Calculated properties

Formula & Symmetry & Method & Reflectance (450 nm) [%] & Reflectance (550 nm) [%] & Reflectance (633 nm) [%] & Reflectance (650 nm) [%] \\
\hline
Sm-Mn-Ga compound Sm2MnGa6 & Fm-3m & r²SCAN & 53 & 53 & 56 & 55 \\